With r²SCAN, we obtain for Ag₈Se [Cmmm] a magnetic moment of 0.00 μB per atom.
With r²SCAN, we obtain for V₂Ta₃Ge₃ [P6₃/mcm] a nearest neighbours (V–V) of 2.53 Å, a nearest neighbours (V–Ge) of 2.60 Å and a nearest neighbours (Ta–Ge) of 2.63 Å.